Computed values

Task: estimate the r2SCAN and HSE06 result for Y₂CuO₄ (yttrium copper oxide) (#139).
Answer: strongest IR peak position 294 cm⁻¹, infrared intensity IIR of the strongest IR-active phonon 1504 km/mol, sum of IR intensities 5474 km/mol and ωLO,max 701 cm⁻¹

Task: estimate the r2SCAN+rVV10 and r2SCAN result for ZrW₂O₈ (zirconium tungsten oxide) (#164).
Answer: strongest IR peak position 769 cm⁻¹, infrared intensity IIR of the strongest IR-active phonon 8689 km/mol, sum of IR intensities 13579 km/mol and ωLO,max 1017 cm⁻¹

Q: What does r2SCAN and HSE06 give for SrGeIrO₆ (#163)?
A: The strongest IR peak position is 502 cm⁻¹, the infrared intensity IIR of the strongest IR-active phonon is 3756 km/mol, the sum of IR intensities is 7539 km/mol and the ωLO,max is 716 cm⁻¹.

Task: estimate the DFT-r2SCAN result for half-Heusler ErNiSb.
Answer: strongest IR peak position 180 cm⁻¹, infrared intensity IIR of the strongest IR-active phonon 313 km/mol, sum of IR intensities 343 km/mol and ωLO,max 194 cm⁻¹

Q: What does DFT-r2SCAN give for La3AuO6 (P2/m)?
A: The strongest IR peak position is 260 cm⁻¹, the infrared intensity IIR of the strongest IR-active phonon is 1401 km/mol, the sum of IR intensities is 8128 km/mol and the ωLO,max is 660 cm⁻¹.

Task: estimate the DFT-r2SCAN result for SrBiCuS₃ (strontium bismuth copper sulfide) (#63).
Answer: strongest IR peak position 135 cm⁻¹, infrared intensity IIR of the strongest IR-active phonon 877 km/mol, sum of IR intensities 3162 km/mol and ωLO,max 278 cm⁻¹

Task: estimate the DFT-r2SCAN result for Cu₂S (copper sulfide) (#96).
Answer: strongest IR peak position 297 cm⁻¹, infrared intensity IIR of the strongest IR-active phonon 149 km/mol, sum of IR intensities 323 km/mol and ωLO,max 326 cm⁻¹

Task: estimate the DFT-r2SCAN result for SrTaF₇ (strontium tantalum fluoride) (#11).
Answer: strongest IR peak position 502 cm⁻¹, infrared intensity IIR of the strongest IR-active phonon 403 km/mol, sum of IR intensities 2451 km/mol and ωLO,max 664 cm⁻¹

Task: estimate the r2SCAN+U and HSE06 result for MnPtTeO₆ (#163).
Answer: strongest IR peak position 521 cm⁻¹, infrared intensity IIR of the strongest IR-active phonon 2988 km/mol, sum of IR intensities 5003 km/mol and ωLO,max 684 cm⁻¹

Q: What does r2SCAN and HSE06 give for Gd₃Lu₅O₁₂ (gadolinium lutetium oxide) (#1)?
A: The strongest IR peak position is 279 cm⁻¹, the infrared intensity IIR of the strongest IR-active phonon is 2125 km/mol, the sum of IR intensities is 15409 km/mol and the ωLO,max is 614 cm⁻¹.

Q: What does DFT-r2SCAN give for CaMg2MoN4 (Pmn21)?
A: The strongest IR peak position is 723 cm⁻¹, the infrared intensity IIR of the strongest IR-active phonon is 2229 km/mol, the sum of IR intensities is 8459 km/mol and the ωLO,max is 901 cm⁻¹.

Q: What does DFT-r2SCAN give for Bi4Ge3O12 (I-43d)?
A: The strongest IR peak position is 727 cm⁻¹, the infrared intensity IIR of the strongest IR-active phonon is 5245 km/mol, the sum of IR intensities is 16997 km/mol and the ωLO,max is 812 cm⁻¹.

Q: What does r2SCAN+U and HSE06 give for Ni(VO)₂(PO₄)₂·4H₂O (#87)?
A: The strongest IR peak position is 3518 cm⁻¹, the infrared intensity IIR of the strongest IR-active phonon is 8645 km/mol, the sum of IR intensities is 25061 km/mol and the ωLO,max is 3604 cm⁻¹.

Task: estimate the DFT-r2SCAN result for LuYO₃ (lutetium yttrium oxide) (#5).
Answer: strongest IR peak position 282 cm⁻¹, infrared intensity IIR of the strongest IR-active phonon 520 km/mol, sum of IR intensities 3941 km/mol and ωLO,max 623 cm⁻¹

Q: What does r2SCAN and HSE06 give for Mg₄MnS₅ (magnesium manganese sulfide) (#12)?
A: The strongest IR peak position is 232 cm⁻¹, the infrared intensity IIR of the strongest IR-active phonon is 1031 km/mol, the sum of IR intensities is 5569 km/mol and the ωLO,max is 394 cm⁻¹.

Q: What does r2SCAN+rVV10 and r2SCAN give for SrSnF₄ (strontium tin fluoride) (#129)?
A: The strongest IR peak position is 143 cm⁻¹, the infrared intensity IIR of the strongest IR-active phonon is 840 km/mol, the sum of IR intensities is 2042 km/mol and the ωLO,max is 480 cm⁻¹.